crystal  space group  functional  result
MoUPa  No. 194  the learned potential PET-OMATPES, at its own relaxed structure and not DFT's  mean atomic volume of the MLFF-optimized structure 19.56 Å³ per atom; formation energy ΔE$_f$ with structures relaxed and evaluated by a machine-learned interatomic potential 0.139 eV atom⁻¹; MLIP energy above competing phases (MLIP-relaxed structures) 142 meV/atom
In$_3$Pt$_2$  No. 164  DFT-PBEsol  enthalpy of formation -0.5 eV atom⁻¹